{"formula": "CuFeS₄", "sg": "P2/m, #10", "xc": "r²SCAN", "Vzz at the Cu nucleus [×10²¹ V/m²]": 0.54, "η of the EFG at Cu": 0.84, "magnitude of e²qQ/h at the Cu site [MHz]": 2.86, "maximum copper nuclear quadrupole resonance (NQR) frequency [MHz]": 1.59, "Vzz at the Fe nucleus [×10²¹ V/m²]": 1.20, "η of the EFG at Fe": 0.24}